According to vdW-DF3-opt2, Li2HfWO6 [R-3, #148] has a unit cell volume (hexagonal axes, 30 atoms) of 322.4 Å³. According to rev-vdW-DF2, ZrSn2Se4 [Pnma, #62] has a unit cell volume of 749.8 Å³, a number of atoms in the cell of 28 and a volume per atom of 26.78 Å³. At the MACE-MPA-0 (machine-learned potential) level, alpha-cristobalite SiO2 [P41212] shows a unit cell volume of 186.1 Å³ and a number of formula units Z of 4. At the r2SCAN level, Cu6InO8 [Fm-3m, #225] shows a unit cell volume (60 atoms) of 764.4 Å³.